First-principles data

Ho on Ba's site in Ba2GeO4 (P21/c) (site 4e at 0.04 -0.0 0.3) was studied in hybrid DFT (HSE06) (remark: 4f levels left out), where its (1+/1-) level relative to the valence band maximum equals 4.26 eV and its (1+/1-) level's depth below the conduction band minimum equals 1.57 eV.